{"formula": "Sn2CdGd", "sg": "#123", "xc": "r2SCAN", "interband ε2 (0.5 eV)": 144, "interband ε2 (0.75 eV)": 77, "interband ε2 (1 eV)": 41, "interband ε2 (1.25 eV)": 26, "interband ε2 (1.5 eV)": 19, "interband ε2 (2 eV)": 17}
{"formula": "Cu4Pd8Y", "sg": "#139", "xc": "r2SCAN", "interband ε2 (0.5 eV)": 61, "interband ε2 (0.75 eV)": 55, "interband ε2 (1 eV)": 34, "interband ε2 (1.25 eV)": 28, "interband ε2 (1.5 eV)": 25, "interband ε2 (2 eV)": 20}
{"formula": "AlGa5Mg2", "sg": "#55", "xc": "r2SCAN", "interband ε2 (0.5 eV)": 187, "interband ε2 (0.75 eV)": 92, "interband ε2 (1 eV)": 75, "interband ε2 (1.25 eV)": 80, "interband ε2 (1.5 eV)": 42, "interband ε2 (2 eV)": 19}
{"formula": "Pd4La3Si4", "sg": "#71", "xc": "r2SCAN", "interband ε2 (3 eV)": 9.4, "interband ε2 (5 eV)": 7.3}
{"formula": "Zr9O2N4", "sg": "#165", "xc": "r2SCAN", "interband ε2 (3 eV)": 11, "interband ε2 (5 eV)": 8.6}
{"formula": "La8GeSe4S3", "sg": "R-3m", "xc": "r2SCAN+rVV10", "interband ε2 (0.5 eV)": 52, "interband ε2 (0.75 eV)": 13, "interband ε2 (1 eV)": 5.8, "interband ε2 (1.25 eV)": 3.2, "interband ε2 (1.5 eV)": 2.6, "interband ε2 (2 eV)": 4.0}
{"formula": "CoMnNbTi", "sg": "#99", "xc": "r2SCAN", "interband ε2 (0.5 eV)": 45, "interband ε2 (0.75 eV)": 20, "interband ε2 (1 eV)": 23, "interband ε2 (1.25 eV)": 20, "interband ε2 (1.5 eV)": 24, "interband ε2 (2 eV)": 30}
{"formula": "Al6Zn2Ni", "sg": "#189", "xc": "r2SCAN", "interband ε2 (0.5 eV)": 46, "interband ε2 (0.75 eV)": 43, "interband ε2 (1 eV)": 37, "interband ε2 (1.25 eV)": 49, "interband ε2 (1.5 eV)": 56, "interband ε2 (2 eV)": 40}
{"formula": "GaMg3N", "sg": "#221", "xc": "r2SCAN", "interband ε2 (0.5 eV)": 24, "interband ε2 (0.75 eV)": 35, "interband ε2 (1 eV)": 35, "interband ε2 (1.25 eV)": 28, "interband ε2 (1.5 eV)": 22, "interband ε2 (2 eV)": 5.0}
{"formula": "IrRhLa2As2O2", "sg": "#115", "xc": "r2SCAN", "interband ε2 (3 eV)": 7.8, "interband ε2 (5 eV)": 6.9}
{"formula": "GaMg4Ca", "sg": "#51", "xc": "r2SCAN", "interband ε2 (3 eV)": 6.9, "interband ε2 (5 eV)": 2.4}
{"formula": "IrLaBr", "sg": "#164", "xc": "r2SCAN+rVV10", "interband ε2 (0.5 eV)": 0.00, "interband ε2 (0.75 eV)": 1.5, "interband ε2 (1 eV)": 11, "interband ε2 (1.25 eV)": 19, "interband ε2 (1.5 eV)": 12, "interband ε2 (2 eV)": 8.7}
{"formula": "CdPdTi", "sg": "#129", "xc": "r2SCAN", "interband ε2 (0.5 eV)": 70, "interband ε2 (0.75 eV)": 36, "interband ε2 (1 eV)": 29, "interband ε2 (1.25 eV)": 31, "interband ε2 (1.5 eV)": 38, "interband ε2 (2 eV)": 25}
{"formula": "Sc2YS4", "sg": "#63", "xc": "r2SCAN", "interband ε2 (3 eV)": 0.40, "interband ε2 (5 eV)": 7.7}
{"formula": "Hf4C2As", "sg": "#63", "xc": "r2SCAN", "interband ε2 (3 eV)": 11, "interband ε2 (5 eV)": 9.6}
{"formula": "PtCu2S4", "sg": "#74", "xc": "r2SCAN", "interband ε2 (0.5 eV)": 29, "interband ε2 (0.75 eV)": 20, "interband ε2 (1 eV)": 15, "interband ε2 (1.25 eV)": 12, "interband ε2 (1.5 eV)": 8.6, "interband ε2 (2 eV)": 14}
{"formula": "CuZr3Hf3Sb2", "sg": "#189", "xc": "r2SCAN", "interband ε2 (3 eV)": 14, "interband ε2 (5 eV)": 9.2}
{"formula": "ErSi", "sg": "#62", "xc": "r2SCAN", "interband ε2 (3 eV)": 15, "interband ε2 (5 eV)": 10}
{"formula": "GaZn2Sr4", "sg": "#166", "xc": "r2SCAN", "interband ε2 (3 eV)": 3.7, "interband ε2 (5 eV)": 5.1}
{"formula": "Zr4CuInN2", "sg": "P-6m2", "xc": "r2SCAN", "interband ε2 (3 eV)": 14, "interband ε2 (5 eV)": 8.3}
{"formula": "Nb4TiHf", "sg": "#2", "xc": "r2SCAN", "interband ε2 (0.5 eV)": 106, "interband ε2 (0.75 eV)": 75, "interband ε2 (1 eV)": 49, "interband ε2 (1.25 eV)": 41, "interband ε2 (1.5 eV)": 30, "interband ε2 (2 eV)": 17}
{"formula": "RhIrAl4", "sg": "C2/m", "xc": "r2SCAN", "interband ε2 (0.5 eV)": 1.4, "interband ε2 (0.75 eV)": 0.89, "interband ε2 (1 eV)": 1.9, "interband ε2 (1.25 eV)": 3.1, "interband ε2 (1.5 eV)": 6.2, "interband ε2 (2 eV)": 12}
{"formula": "Ni2SrSi2", "sg": "#63", "xc": "r2SCAN", "interband ε2 (3 eV)": 7.8, "interband ε2 (5 eV)": 6.6}
{"formula": "Nb3Ti3Si4", "sg": "#38", "xc": "r2SCAN", "interband ε2 (3 eV)": 17, "interband ε2 (5 eV)": 11}